Calculated properties

crystal & symmetry & theory & result \\
\hline
Ti-Pd-Zn compound Ti$_{4}$Pd$_{4}$Zn & No. 139 & r²SCAN & conventional cell volume 274.8 Å³; number of formula units Z 2 \\
K$_{3}$PaNb$_{2}$O$_{9}$ (potassium protactinium niobium oxide) & No. 164 & r²SCAN & volume of the conventional unit cell 209.1 Å³; number of formula units Z 1 \\
Tl2Ga2Se3Te & R3m & LDA+SOC & unit cell volume (hexagonal axes) 653.1 Å³; number of formula units Z 3 \\
V-Pt compound V$_{2}$Pt & No. 69 & r2SCAN+SOC & unit-cell volume 167.2 Å³; number of atoms in the cell 12; volume per atom 13.93 Å³ \\
phosphorus trioxide & No. 217 & r2SCAN+rVV10 & unit cell volume 361.8 Å³; number of atoms in the cell 20 \\
Rh & Fm-3m & GGA-PBEsol & conventional cell volume 53.97 Å³; number of atoms in the cell 4 \\
Pd & Fm-3m & GGA-PBE & unit-cell volume (4 atoms) 61.43 Å³ \\
Br$_{3}$I$_{3}$Rb$_{2}$Zr & No. 166 & PET-OMAD-S (machine-learned potential) & unit cell volume (hexagonal axes, Z = 6) 2049 Å³ \\
YSc$_{2}$In$_{2}$N$_{5}$ (yttrium scandium indium nitride) & No. 44 & r²SCAN & cell volume 250.8 Å³; number of formula units Z 2; volume per atom 12.54 Å³ \\
ordered Sn$_{0.375}$Ge$_{0.3125}$Si$_{0.3125}$ & No. 156 & GGA-PBEsol & unit cell volume (16 atoms) 416.2 Å³ \\
PdCdIn4 & P4/mmm & vdW-DF3-opt2 & unit cell volume (Z = 1) 147.6 Å³ \\
HfZr$_{2}$N (hafnium zirconium nitride) & No. 194 & r2SCAN+rVV10 & unit cell volume 141.8 Å³; number of atoms in the cell 8; volume per atom 17.72 Å³ \\
AuAl2Te4 & P-3m1 & r2SCAN+rVV10 & cell volume 212.7 Å³; number of atoms in the cell 7; volume per atom 30.38 Å³ \\
BrCl$_{2}$O$_{3}$TmY$_{2}$ & No. 164 & r2SCAN+D4 & unit-cell volume (Z = 2) 353.0 Å³; volume per atom 19.61 Å³ \\
COV$_{2}$ & No. 166 & DFT-LDA & cell volume V (hexagonal axes, Z = 3) 105.4 Å³; volume per atom 8.787 Å³ \\
Cd$_4$Te$_2$SeS & I$\bar{4}$, No. 82 & r²SCAN & volume of the unit cell 494.2 Å³; number of formula units Z 2; volume per atom 30.89 Å³ \\